We ran PET-OMAD-S (machine-learned potential) on TaHfN2 (P-6m2) and found that its unit cell volume (4 atoms) is 43.41 Å³ and its volume per atom is 10.85 Å³.
We ran SevenNet-l3i5 (machine-learned potential) on ordered Nb3Al0.5In0.5 (Pm-3) and found that its volume of the conventional unit cell is 147.0 Å³, its number of atoms in the cell is 8 and its volume per atom is 18.37 Å³.
We ran DFT-LDA on YScO4 (Cm) and found that its unit cell volume (12 atoms) is 134.2 Å³.
We ran MACE-MPA-0 (machine-learned potential) on Sc2SrB2O7 (R32) and found that its unit-cell volume (hexagonal axes, Z = 3) is 611.5 Å³.
We ran PET-MAD-S 1.6+D3(BJ) (machine-learned potential) on Ga3PAsSb (P3m1) and found that its conventional cell volume (6 atoms) is 140.9 Å³.
We ran hybrid DFT (HSE06) on Rh5CuAl6 (Cmmm) and found that its unit cell volume is 315.0 Å³ and its number of formula units Z is 2.
When GaTlSeTe (Fmmm) is calculated with DFT (PBEsol), the unit cell volume (32 atoms) is 883.7 Å³.
When CaEuFeSbO6 (Pm) is calculated with r2SCAN+U, the conventional cell volume (20 atoms) is 244.4 Å³ and the volume per atom is 12.22 Å³.
We ran r2SCANh on Al2BeS4 (Pnma) and found that its volume of the conventional unit cell is 503.2 Å³ and its number of formula units Z is 4.
We ran mBEEF on T′-lanthanum copper oxide (I4/mmm) and found that its cell volume is 201.3 Å³ and its number of formula units Z is 2.
When B2 rubidium fluoride is calculated with DFT (PBE), the conventional cell volume (2 atoms) is 41.22 Å³ and the volume per atom is 20.61 Å³.
We ran DFT (PBEsol) on Li2RaGeSe4 (I-42m) and found that its cell volume V is 415.1 Å³ and its number of atoms in the cell is 16.